Calculated properties

| Formula | Space group | Method | Result |
|---|---|---|---|
| Pd8GeP2 | C2/m, monoclinic | r2SCAN | energy above hull 41 meV/atom; cohesive energy 4.42 eV/atom; states at Fermi level 0.37 per eV per atom; unenhanced Sommerfeld coefficient 9.5 mJ/(mol K²); density 10.17 g/cm³ |
| Ti2Ni3Ir3 | Pmmm, orthorhombic | r2SCAN | energy above hull 12 meV/atom; cohesive energy 6.21 eV/atom; states at Fermi level 0.53 per eV per atom; unenhanced Sommerfeld coefficient 10.08 mJ/(mol K²); density 13.6 g/cm³; formation energy with spin-orbit coupling -0.624 eV/atom |
| La3Y3Al22 | Cm | r2SCAN | energy above hull 23 meV/atom; cohesive energy 4.07 eV/atom; states at Fermi level 0.30 per eV per atom; unenhanced Sommerfeld coefficient 19.9 mJ/(mol K²); density 3.76 g/cm³ |
| Rb2LiMnBr6 | P-3m1 | r²SCAN+U+rVV10 | energy above hull 16 meV/atom; states at Fermi level 0.20 per eV per atom; unenhanced Sommerfeld coefficient 4.8 mJ/(mol K²); density 4.07 g/cm³ |
| Ba8IrAg2Au | P2/m, monoclinic | r2SCAN | energy above hull 25 meV/atom; cohesive energy 3.01 eV/atom; states at Fermi level 0.68 per eV per atom; unenhanced Sommerfeld coefficient 19.2 mJ/(mol K²); density 4.87 g/cm³; formation energy with spin-orbit coupling -0.281 eV/atom |
| CoIr3 | Pmmn | r2SCAN | energy above hull 36 meV/atom; cohesive energy 6.49 eV/atom; states at Fermi level 0.85 per eV per atom; unenhanced Sommerfeld coefficient 8.00 mJ/(mol K²); density 19.5 g/cm³; formation energy with spin-orbit coupling 0.032 eV/atom |
| TaVW14 | Cmmm, orthorhombic | r2SCAN | energy above hull 9 meV/atom; cohesive energy 7.81 eV/atom; states at Fermi level 0.36 per eV per atom; unenhanced Sommerfeld coefficient 13.4 mJ/(mol K²); density 18.37 g/cm³; formation energy with spin-orbit coupling -0.046 eV/atom |
| ScHf5Ru4 | P4/mmm | r2SCAN | energy above hull 54 meV/atom; cohesive energy 6.74 eV/atom; states at Fermi level 0.31 per eV per atom; unenhanced Sommerfeld coefficient 7.3 mJ/(mol K²); density 12.3 g/cm³; formation energy with spin-orbit coupling -0.647 eV/atom |
| Ba6Ga2I3Br | C2/m, monoclinic | r²SCAN+rVV10 | energy above hull 38 meV/atom; cohesive energy 3.39 eV/atom; states at Fermi level 0.39 per eV per atom; unenhanced Sommerfeld coefficient 11.2 mJ/(mol K²); density 4.66 g/cm³; formation energy with spin-orbit coupling -1.274 eV/atom |
| LaYAlSi | Amm2, orthorhombic | r2SCAN | energy above hull 32 meV/atom; cohesive energy 4.75 eV/atom; states at Fermi level 0.51 per eV per atom; unenhanced Sommerfeld coefficient 4.84 mJ/(mol K²); density 4.58 g/cm³ |
| Ti2Ni9Sn | P4/mmm | r2SCAN | energy above hull 4 meV/atom; cohesive energy 4.89 eV/atom; states at Fermi level 0.16 per eV per atom; unenhanced Sommerfeld coefficient 4.6 mJ/(mol K²); density 8.74 g/cm³; formation energy with spin-orbit coupling -0.351 eV/atom |
| CrRhIr6 | P4/mmm, tetragonal | r2SCAN | energy above hull 18 meV/atom; cohesive energy 6.58 eV/atom; states at Fermi level 0.80 per eV per atom; unenhanced Sommerfeld coefficient 15.12 mJ/(mol K²); density 19.48 g/cm³; formation energy with spin-orbit coupling -0.129 eV/atom |
| La3Ni2Cu2Si4 | Immm, orthorhombic | r2SCAN | energy above hull 3 meV/atom; cohesive energy 5.04 eV/atom; states at Fermi level 0.67 per eV per atom; unenhanced Sommerfeld coefficient 17.3 mJ/(mol K²); density 6.17 g/cm³ |
| IrZn2 | Pnma, orthorhombic | r2SCAN | energy above hull 36 meV/atom; cohesive energy 3.62 eV/atom; states at Fermi level 0.30 per eV per atom; unenhanced Sommerfeld coefficient 2.10 mJ/(mol K²); density 13.09 g/cm³; formation energy with spin-orbit coupling -0.243 eV/atom |
| TiNiRh4Zn2 | P4/mmm | r2SCAN | energy above hull 30 meV/atom; cohesive energy 4.79 eV/atom; states at Fermi level 0.22 per eV per atom; unenhanced Sommerfeld coefficient 4.08 mJ/(mol K²); density 10.09 g/cm³ |
| YPt9Ga2 | P4/mmm, tetragonal | r2SCAN | energy above hull 21 meV/atom; cohesive energy 5.73 eV/atom; states at Fermi level 0.62 per eV per atom; unenhanced Sommerfeld coefficient 17.6 mJ/(mol K²); density 17.49 g/cm³; formation energy with spin-orbit coupling -0.614 eV/atom |